1. Li2PbGeSe2S2 (space group C2): r²SCAN mean Bader effective charge QB of Li 0.89 e, mean Bader effective charge QB of Pb 1.08 e, mean Bader effective charge QB of Ge 1.25 e, mean Bader effective charge QB of Se -0.96 e, mean Bader effective charge QB of S -1.10 e
2. MgGeIrO6 (space group P-31c): r²SCAN mean Bader effective charge QB of Mg 1.78 e, mean Bader effective charge QB of Ge 2.53 e, mean Bader effective charge QB of Ir 2.26 e, mean Bader effective charge QB of O -1.10 e
3. Tl3Y3TiS8 (space group R-3m): r2SCAN+rVV10 mean Bader effective charge QB of Tl 0.65 e, mean Bader effective charge QB of Y 2.01 e, mean Bader effective charge QB of Ti 1.91 e, mean Bader effective charge QB of S -1.23 e
4. RbTl2UCl6 (space group R3): r2SCAN+U mean Bader effective charge QB of Rb 0.88 e, mean Bader effective charge QB of Tl 0.77 e, mean Bader effective charge QB of U 2.14 e, mean Bader effective charge QB of Cl -0.76 e
5. Ti2Ni3Ir3 (space group Pmmm): r²SCAN mean Bader effective charge QB of Ti 1.57 e, mean Bader effective charge QB of Ni -0.14 e, mean Bader effective charge QB of Ir -0.90 e
6. Mn4Zn5Ga2 (space group P2/m): r²SCAN mean Bader effective charge QB of Mn 0.43 e, mean Bader effective charge QB of Zn -0.20 e, mean Bader effective charge QB of Ga -0.38 e
7. C12H10Br2CdN4S4 (space group P21212): r2SCAN+rVV10 mean Bader effective charge QB of Cd 1.00 e, mean Bader effective charge QB of C 0.24 e, mean Bader effective charge QB of N -1.37 e, mean Bader effective charge QB of H 0.23 e, mean Bader effective charge QB of S 0.15 e, mean Bader effective charge QB of Br -0.63 e
8. Sc4SbS2 (space group Cmcm): r²SCAN mean Bader effective charge QB of Sc 1.37 e, mean Bader effective charge QB of Sb -1.94 e, mean Bader effective charge QB of S -1.78 e